r2SCAN shifted to the HSE06 gap run on RaNi2S4 in P21/m finished: long-wavelength refractive index = 2.83, high-frequency dielectric constant = 7.98, n(589 nm) = 3.44, Δn (long-wavelength limit) = 0.343, Δn at 589 nm = 0.885, energy at which direct absorption first reaches 1 per micrometre = 2.18 eV
r2SCAN+rVV10 run on Im-3m Ta(110) on Cm InGa3N4(010) [wurtzite (11-20)] (remark: this method failed a lab check: work of separation) finished: work of separation = 3.35 J m-2
Boltzmann equation in r2SCAN run on RbCaSb in P4/nmm finished: Wigner coherence term as a fraction of the total lattice thermal conductivity at room temperature (r2SCAN, Boltzmann transport) = 4.02 %, r2SCAN+rVV10 anisotropy ratio (max/min) of the lattice thermal conductivity at room temperature = 1.82, smallest principal value of the lattice thermal conductivity tensor at room temperature from r²SCAN with van der Waals interactions = 0.93 W/m-K, mean phonon Γ/ω (r2SCAN+vdW, 300 K) = 2.97 %, r2SCAN orientation-averaged lattice thermal conductivity κ_lat at room temperature (dispersion included for layered and chain crystals) = 1.44 W/m-K
r2SCAN+rVV10 run on Ti3VTe8 in R-3m, (0001) surface, ending in 4 Te over Ti3V finished: electron work function = 5.13 eV
r²SCAN run on KSrVO4 in P212121 finished: average on-site force constant of K = 47 N/m, average on-site force constant of Sr = 104 N/m, average on-site force constant of V = 840 N/m, average on-site force constant of O = 225 N/m
r²SCAN run on Ni6RuCu in P4/mmm finished: magnetisation μ0M = 0.78 T, spin polarization at EF = -54 %
r2SCAN+rVV10 run on Ru(0001) on BeO(10−10) (wurtzite structure) finished: metal–substrate distance = 2.37 Å
r²SCAN run on Sr2BiVO6 in Cmc21 finished: upper limit of the energy barrier to polarisation reversal = 142 meV atom⁻¹, polar well depth ΔE per atom (upper bound) = 142 meV atom⁻¹, intrinsic coercive field Ec (upper bound) = 566 MV/cm, total-energy difference E(nonpolar reference) − E(polar) = 142 meV atom⁻¹
OFR2 run on TaW3 in Immm finished: E_form = -0.09 eV/atom
r²SCAN run on Ga4CO4 in Cmc21, temp. 300 K finished: wavenumber below which modes carry 50% of the heat in a polycrystal with 100 nm grains = 86 cm-1, wavenumber below which modes carry 90% of the heat in a polycrystal with 100 nm grains = 208 cm-1
a search for surface states (r2SCAN) run on MgAs2 in I4122 (remark: may differ on a face or cut of like energy) finished: calculated intrusion of empty surface bands into the bulk gap = 0.00 eV, calculated extent of occupied surface states into the band gap = 0.11 eV, calculated energy range of the band gap covered by surface states = 0.11 eV
HSE run on Fr2Na3Cl5 in C2/m finished: volume per atom = 31.8 Å³/atom
r2SCAN+rVV10 run on Ag2(SO4)F in C2 finished: bulk modulus K = 66 GPa
r²SCAN run on Mg2HgZn2Se5 in R3m finished: direction-averaged hole mass mh (harmonic mean) = 0.351 m₀
r²SCAN run on Sr5LaN4 in C2/m finished: cohesive energy = 3.99 eV/atom, crystallographic density Dx = 4.37 g/cm³
r²SCAN run on CaSc2 in P4/nmm finished: net spin moment = 0.13 μB/atom
r2SCAN+rVV10 run on BaNd2S4 in Pnma finished: crystallographic density Dx = 4.91 g/cm³, E_hull (compound itself excluded from the hull) = -25 meV atom⁻¹ [measured: density = 4.83 g/cm³ (CaFe2O4 type, X-ray density)]
r²SCAN run on theta-Ni2Si, (10-12) surface plane, nonmagnetic calculation finished: electron work function = 4.97 eV [measured: Ni2Si (Pnma): work function = 4.94 eV]
r²SCAN run on RbBa3TaO6 in R-3c finished: distance to the convex hull = 0.0 meV atom⁻¹, cohesive energy = 5.79 eV/atom, crystallographic density Dx = 6.53 g/cm³, ΔHf (incl. SOC) = -2.891 eV/atom
r²SCAN run on Na3MnCr2Se6 in C2/m finished: principal component of the electric field gradient at the manganese site = -2.23 ×10²¹ V/m², asymmetry parameter of the electric field gradient at Mn = 0.36, absolute value of the nuclear quadrupole coupling constant of manganese = 17.8 MHz, highest pure quadrupole resonance frequency of manganese = 5.20 MHz, principal component of the electric field gradient at the chromium site = 0.88 ×10²¹ V/m², asymmetry parameter of the electric field gradient at Cr = 0.59
r²SCAN run on RhSb2 in P21/c finished: mean atoms-in-molecules (AIM) basin volume for Rh = 18.9 Å^3, mean atoms-in-molecules (AIM) basin volume for Sb = 23.8 Å^3
r²SCAN run on CsTlZnSiTe4 in C2/c, (001) surface plane finished: VBM depth below vacuum = 4.43 eV
r2SCAN+rVV10 run on CsAlP2Se3S4 in C2 finished: electron eff. mass (15° off the (100) normal) = 0.68 m₀, electron m* (∥ b) = 1.3 m₀, electron mass 15° off the c-axis = 3.0 m₀
SevenNet-l3i5 (machine-learned potential) run on NaTlS3 in Cm, neutral antisite sulfur on the thallium sublattice (S_Tl), 30-atom supercell, referenced to the pure elements finished: formation energy E_f = 1.16 eV